Computed values

r2SCAN gives tetragonal IrSr₂O₄ in I4/mmm a density of 7.40 g/cm³, an energy above competing phases of 19 meV/atom, a cohesive energy of 5.33 eV/atom and a states at Fermi level of 0.30 per eV per atom.